[r²SCAN with HSE06 band edges] monoclinic bismuth(III) selenite (space group P21/c), S_O defect, site 4e at 0.06 0.05 0.43, in the growth that favours it most (remark: further charges may be stable): energy of defect formation with the Fermi level at the gap centre = 3.23 eV
[r²SCAN with HSE06 band edges] monoclinic MgAg2SiSe3S (space group Cm), V_S defect, in the growth that favours it most: energy of defect formation with the Fermi level at the gap centre = 1.59 eV
[r²SCAN with HSE06 band edges] rhombohedral Al4CdAs4Se (space group R3m), F_Se defect, in the growth that favours it most (remark: further charges may be stable): energy of defect formation with the Fermi level at the gap centre = 1.28 eV
[r²SCAN with HSE06 band edges] rhombohedral LaGaO3 (space group R-3c), Cl on O's site, in the growth that favours it most: energy of defect formation with the Fermi level at the gap centre = 2.76 eV
[r²SCAN with HSE06 band edges] zinc-blende GaAs (space group F-43m), interstitial Zn, in the growth that favours it most: energy of defect formation with the Fermi level at the gap centre = 2.43 eV
[r²SCAN with HSE06 band edges] tetragonal ZnCs3H5 (space group I4/mcm), Cu_i defect, in the growth that favours it most: energy of defect formation with the Fermi level at the gap centre = 1.39 eV
[r²SCAN+rVV10 with HSE06 band edges] Ga2TeSe2 (space group I41md), Se vacancy, in the growth that favours it most: energy of defect formation with the Fermi level at the gap centre = 1.62 eV
[r²SCAN with HSE06 band edges] scheelite scandium orthovanadate, F_O defect, in the growth that favours it most (remark: further charges may be stable): energy of defect formation with the Fermi level at the gap centre = -0.01 eV
[r²SCAN with HSE06 band edges] orthorhombic CaSr3O4 (space group Cmmm), V_Ca defect, in the growth that favours it most: energy of defect formation with the Fermi level at the gap centre = 0.47 eV
[r²SCAN with HSE06 band edges] orthorhombic Zn2BaSi2O7 (space group Cmcm), Al_Si defect, in the growth that favours it most (remark: further charges may be stable): energy of defect formation with the Fermi level at the gap centre = 1.14 eV
[r²SCAN with HSE06 band edges] CuPt-ordered AlGaAs2, Si_Ga defect, in the growth that favours it most: energy of defect formation with the Fermi level at the gap centre = 0.35 eV
[r²SCAN with HSE06 band edges] tetragonal PdDy2BaO5 (space group P4/mbm), N_O defect, site 8k at 0.36 0.86 0.26, in the growth that favours it most: energy of defect formation with the Fermi level at the gap centre = 3.75 eV
[r²SCAN with HSE06 band edges] trigonal AlGaCu2O4 (space group P-3m1), Ga_Al defect, in the growth that favours it most: energy of defect formation with the Fermi level at the gap centre = 0.06 eV
[r²SCAN with HSE06 band edges] Sc2S3 (space group Fddd), Al on Sc's site, site 16g at 0.12 0.12 0.04, in the growth that favours it most: energy of defect formation with the Fermi level at the gap centre = 0.41 eV
[r²SCAN with HSE06 band edges] orthorhombic Mg3SeS2 (space group Immm), N_S defect, in the growth that favours it most (remark: further charges may be stable): energy of defect formation with the Fermi level at the gap centre = 1.14 eV
[r²SCAN with HSE06 band edges] orthorhombic LaSb3O9 (space group Cmcm), H_i defect, in the growth that favours it most (remark: further charges may be stable): energy of defect formation with the Fermi level at the gap centre = -0.33 eV
[r²SCAN+rVV10 with HSE06 band edges] tetragonal Sn2CdMgAs4 (space group I-4), V_As defect, in the growth that favours it most (remark: further charges may be stable): energy of defect formation with the Fermi level at the gap centre = 1.72 eV
[r²SCAN with HSE06 band edges] kappa-aluminium oxide, O_i defect, in the growth that favours it most (remark: further charges may be stable): energy of defect formation with the Fermi level at the gap centre = 3.70 eV
[r²SCAN with HSE06 band edges] Cu2CdSiSeS3 (space group Cm), F on Se's site, in the growth that favours it most: energy of defect formation with the Fermi level at the gap centre = 1.30 eV
[r²SCAN with HSE06 band edges] Aurivillius-phase strontium bismuth tantalum oxide (space group Cmc21), V_Bi defect, in the growth that favours it most (remark: further charges may be stable): energy of defect formation with the Fermi level at the gap centre = 2.89 eV
[r²SCAN with HSE06 band edges] tetragonal Sn2PtFeTa2 (space group I-42d), N_Sn defect, in the growth that favours it most (remark: further charges may be stable): energy of defect formation with the Fermi level at the gap centre = 6.07 eV
[r²SCAN+rVV10 with HSE06 band edges] rhombohedral Sb2TeSe2 (space group R3m), Se_Te defect, in the growth that favours it most: energy of defect formation with the Fermi level at the gap centre = 0.10 eV
[r²SCAN with HSE06 band edges] orthorhombic yttrium monoaluminate (space group Pnma), F_O defect, site 8d at 0.21 0.54 0.71, in the growth that favours it most: energy of defect formation with the Fermi level at the gap centre = 0.08 eV
[r²SCAN+rVV10 with HSE06 band edges] tetragonal AlMg2AgSe4 (space group I-42m), V_Al defect, in the growth that favours it most (remark: further charges may be stable): energy of defect formation with the Fermi level at the gap centre = 2.67 eV